crystal	symmetry	case	theory	electronic heat capacity coefficient γ [mJ/(mol K²)]
V₂ScN₃	Immm	-	PBEsol+DMFT	14.088
NiAu2	C2/m	-	PBEsol+DMFT	9.294
Ni₂Pd(0001)	P3̄m1	12.4 Å thick layer	PBEsol+DMFT	83.85
Mo₂LuSi₂	I4/mmm	-	PBEsol+DMFT	11.755